InTl2YBr6 [No. 146], Pb_In, 1 of 4 replaced by DFT-LDA (remark: doubtful: it includes the strain energy of another functional's geometry) => substitution energy 0.64 eV
SnSb2Te4 [R-3m], Nb substituting for Sb, 1 in 8 by GGA-PBEsol (remark: doubtful: it includes the strain energy of another functional's geometry) => substitution energy 0.44 eV
BiY3O3 [No. 2], S_O (site 3 of 3), 1 of 12 replaced by SevenNet-l3i5 (machine-learned potential) => substitution energy 2.43 eV
tristrontium silicate (Sr3SiO5) [No. 130], H_O (5-fold site), 1 of 20 replaced by SCAN+rVV10 (remark: doubtful: it includes the strain energy of another functional's geometry) => substitution energy 6.68 eV
chalcopyrite cadmium germanium phosphide [No. 122], As_Ge, 1 of 8 replaced by MACE-MPA-0 (machine-learned potential) => substitution energy 0.75 eV
U2Ni2In [P4/mbm], Al substituting for In, 1 in 6 by DFT-LDA (remark: doubtful: it includes the strain energy of another functional's geometry) => substitution energy -0.29 eV
Al2Zn3Si3N8 [No. 6], C_N (site 6 of 8), 1 of 16 replaced by r²SCAN => substitution energy 1.22 eV
FeCoAl2 [Pmma], Ge substituting for Al (next to 2 Co and 6 Fe), 1 in 16 by GGA-PBEsol => substitution energy 0.13 eV
thallium tin trichloride (TlSnCl3) [No. 148], Ga_Sn, 1 of 6 replaced by HSE (remark: doubtful: it includes the strain energy of another functional's geometry) => substitution energy 0.76 eV
CrVO4-type thallium(III) phosphate, Cd_Tl, 1 of 6 replaced by HSE (remark: doubtful: it includes the strain energy of another functional's geometry) => substitution energy 0.92 eV
Ni2TaTe3, Co_Ni (9-fold site) in a sheet, 1 of 12 replaced by r²SCAN => substitution energy 0.64 eV
Ca4OCl6 [No. 186], F_O, 1 of 4 replaced by SevenNet-0 (machine-learned potential) => substitution energy -1.02 eV
LaAu2Ge2 [I4/mmm], Ag substituting for Au, 1 in 10 by MACE-MPA-0 (machine-learned potential) => substitution energy 0.22 eV
MoW5Ta4 [No. 123], Ti_Ta (site 1 of 2), 1 of 16 replaced by r²SCAN => substitution energy 0.43 eV
TiCr2 [Fd-3m], Sb substituting for Ti, 1 in 8 by r2SCAN+SOC => substitution energy 0.51 eV
V3Cr2 [I4/mmm], W substituting for Cr, 1 in 10 by MACE-MPA-0 (machine-learned potential) => substitution energy 0.37 eV